{"compound": "K4BiSc3O8", "space_group": "R-3m", "method": "r2SCAN+SOC", "SOC-corrected r2SCAN band gap [eV]": 2.55}
{"compound": "CaZnF4", "space_group": "I41/amd", "method": "r2SCAN+SOC", "SOC-corrected r2SCAN band gap [eV]": 5.58}
{"compound": "RbThBS4", "space_group": "P21/m", "method": "r2SCAN+SOC", "SOC-corrected r2SCAN band gap [eV]": 2.71}
{"compound": "RaSi6N8", "space_group": "Imm2", "method": "r2SCAN+SOC", "SOC-corrected r2SCAN band gap [eV]": 3.82}